| Crystal | Space group | Case | Functional | Result | experiment |
|---|---|---|---|---|---|
| BaP4Te2 | Pnma | - | r2SCAN+rVV10 | lattice thermal conductivity in its best direction at 300 K by the Boltzmann equation in r2SCAN 4.86 W/(m K) | - |
| CuPt-ordered AlGaAs2 | R3m | temperature: 300 | DFT-r2SCAN | lattice thermal conductivity in its best direction at 300 K by the Boltzmann equation in r2SCAN 45.19 W/(m K); mean lattice thermal conductivity with one isotope of each element at 300 K by the Boltzmann equation in r2SCAN 43.68 W/(m K); share of the heat-carrying phonons' scattering that is by four-phonon collisions at 300 K by the Boltzmann equation in r2SCAN 10.0 %; free path beyond which half of the heat is carried at 300 K by the Boltzmann equation in r2SCAN 183.4 nm; lattice thermal conductivity along a at 300 K by the Boltzmann equation in r2SCAN 45.19 W/(m K); lattice thermal conductivity along b at 300 K by the Boltzmann equation in r2SCAN 45.19 W/(m K) | Al0.5Ga0.5As (alloy, F-43m): thermal conductivity 11 W/(m K) (alloy) |